[optB86b-vdW] Ti4PdNi3Si4 (space group Pm, No. 6): D(E) averaged from about 0.4 eV below to about 0.4 eV above EF = 0.533 states/eV per atom
[PBEsol] TiVGe4 (space group F222), Mn substituting for V, 1 in 6: D(E) averaged from about 0.4 eV below to about 0.4 eV above EF = 0.468 states/eV per atom, spin polarisation near the Fermi level = 5.45 %, M_tot per cell = 2.843 μB, maximum site-projected spin moment = 2.305 μB